Calculated properties

Q: What does r2SCAN meta-GGA give for Pd3PtAu12 (P4/mmm)?
A: The computed Eg is 0.0 eV.

Task: estimate the HSE06 hybrid DFT result for CaCr2O4 (Cmcm, No. 63).
Answer: computed Eg 4.3 eV

Task: estimate the HSE06 hybrid DFT result for HfAs8O18 (C2/c, No. 15).
Answer: computed Eg 5.2 eV

Task: estimate the r2SCAN meta-GGA result for HgF2 (Fm-3m) (remark: doubtful: two programs disagree under PBEsol).
Answer: computed Eg 1.4 eV

Task: estimate the HSE06 hybrid DFT result for karrooite (MgTi2O5) (Cmcm).
Answer: computed Eg 4.5 eV
When MgTi2O5 (Cmcm) is measured, the band gap is 3.4 eV (pseudobrookite).

Q: What does PBEsol+DMFT give for Rb2RuCl4Br2 (I4/mmm)?
A: The computed Eg is 0.4 eV.

Q: What does an optimally tuned hybrid with spin-orbit coupling give for Mg3MoN4 (Pmn2_1, No. 31)?
A: The computed Eg is 4.6 eV.

Q: What does vdW-DF-C09 give for IrPt2Si4 (C2/m) (on the lattice of IrPt2Ge4)?
A: The computed Eg is 0.0 eV.

Q: What does HSE06 hybrid DFT give for C4H10N16O8 (P-1)?
A: The computed Eg is 3.2 eV.

Q: What does HSE06 hybrid DFT give for CsCaCuCl4 (P2_1/m, No. 11)?
A: The computed Eg is 4.5 eV.

Task: estimate the HSE06 hybrid DFT result for Pb3S2Te (P-3m1, No. 164).
Answer: computed Eg 1.0 eV

Task: estimate the HSE06 hybrid DFT result for Cs2Se3 (Cmc2_1, No. 36).
Answer: computed Eg 1.6 eV

Task: estimate the HSE06 hybrid DFT result for Rb4MgBr6 (R-3c, No. 167).
Answer: computed Eg 5.3 eV

Task: estimate the GW (G0W0@r2SCAN) result for MoN2 (P-6m2, No. 187).
Answer: computed Eg 1.3 eV

Task: estimate the DFT-LDA result for PSeCl (P2_1/m, No. 11).
Answer: computed Eg 0.6 eV

Task: estimate the HSE06 hybrid DFT result for Ba4ZnIr2O10 (Cmc21).
Answer: computed Eg 1.1 eV

Task: estimate the evGW@r2SCAN result for KInAu2I4 (I222, No. 23) (remark: doubtful: the step to a band edge, which was taken from another method's bands, may not hold here).
Answer: computed Eg 4.1 eV

Q: What does HSE06 hybrid DFT give for KH2SCl (Pmma, No. 51)?
A: The computed Eg is 5.7 eV.

Q: What does HSE06 hybrid DFT give for Kurrol's salt (NaPO3) (P21/c)?
A: The computed Eg is 7.3 eV.

Task: estimate the r2SCAN meta-GGA result for BaSn2F6 (C2/c).
Answer: computed Eg 4.3 eV

Task: estimate the HSE06 hybrid DFT result for BiPdCl6 (C2/m, No. 12).
Answer: computed Eg 1.1 eV

Q: What does r2SCAN meta-GGA give for Ti2RuO6 (P4_2/mnm, No. 136)?
A: The computed Eg is 0.6 eV.

Q: What does r2SCAN meta-GGA give for BaGeTeO6 (P312, No. 149)?
A: The computed Eg is 3.9 eV.

Task: estimate the GGA-PBEsol result for Hf2Mn3Fe (R-3m, No. 166) (+1.5% biaxial strain in the (10-10) plane).
Answer: computed Eg 0.0 eV

Q: What does HSE06 hybrid DFT give for KLiPaSe3 (Cmcm, No. 63)?
A: The computed Eg is 2.4 eV.

Q: What does HSE06 hybrid DFT give for Na2LiCdCl5 (Cmc2_1, No. 36)?
A: The computed Eg is 5.1 eV.

Q: What does HSE06 hybrid DFT give for RbKSc2P2O (I4mm, No. 107) (on the lattice of RbKSc2As2O)?
A: The computed Eg is 0.7 eV.

Q: What does r2SCAN+D4 give for Bi4SiTe7 (P-3m1, No. 164) (remark: without spin-orbit coupling)?
A: The computed Eg is 0.8 eV.

Task: estimate the DD-r2SCANH with spin-orbit coupling result for zinc-blende ZnS (F-43m).
Answer: computed Eg 3.9 eV
Experimentally, ZnS (F-43m) has a band gap of 3.7 eV (zincblende, 300 K).

Q: What does HSE06 hybrid DFT give for Ba2Zr2O5 (Imma, No. 74)?
A: The computed Eg is 0.0 eV.

Q: What does HSE06 hybrid DFT give for α-MnMoO4 (C2/m)?
A: The computed Eg is 3.5 eV.

Task: estimate the r2SCAN meta-GGA result for BiPdSbO6 (P-31c, No. 163).
Answer: computed Eg 1.5 eV